Computed values

## NbZnI₄ [C2/m, monoclinic]
r²SCAN+D3(BJ) results
average of the 6 shortest interatomic distances from the Zn site: 2.877 Å